Computed values

La2HfN2S2 (I4/mmm) | r2SCAN | calculated Eg 1.16 eV
Cd2GeSiP4 (I-4), positive charge carriers (holes) | r2SCAN with spin–orbit coupling | S at carrier concentration 1e+18 cm⁻³ and T = 600 K 619 μV K⁻¹ | S at carrier concentration 1e+19 cm⁻³ and T = 600 K 425 μV K⁻¹ | S at carrier concentration 1e+20 cm⁻³ and T = 600 K 252 μV K⁻¹ | S at carrier concentration 1e+21 cm⁻³ and T = 600 K 119 μV K⁻¹
Zr3In electrode on Al2O3 | r2SCAN (remark: a learned potential made the glass) | metal work function after separation from the dielectric 3.539 eV | work of adhesion Wad for rigid separation 1.934 J/m²
YMg2As2 (P-3m1) | r2SCAN | real part of the relative permittivity at 633 nm 5.7 | imaginary part of the relative permittivity at 633 nm 3.2
η-carbide-type Zr3Zn3O | r2SCAN | local magnetic moment on Zr 0.04 μB
Cs2TlCrF6 (Fm-3m) | LDA+U | net magnetization 0.30 μB/atom
AgBC4N4 (P-43m) | GLLB-SC | calculated Eg 7.35 eV
ZnS (110) (F-43m) on a CdTe (110) (F-43m) substrate | r2SCAN+rVV10 | interface separation energy 0.248 J/m² | minimum interfacial distance 2.66 Å | interface dipole 0.335 eV
Ca6PtZn5 (Cmmm) | r2SCAN | wavelength of the reflectance dip 540 nm | reflectance at the dip 42 %
ordered HfS1.5Se0.5 (Pm) | DSH | calculated direct gap Eg,dir 1.950 eV
YInSc2Te2 (P4mm), (001) plane strained biaxially by +0.8% | r2SCAN | lowest Γ-point phonon frequency excluding acoustic modes (imaginary reported as negative) 26.88 cm⁻¹
bilayer Ta2Te | r2SCAN+rVV10 (remark: this method failed a lab check: work of separation) | separation work 0.526 J/m²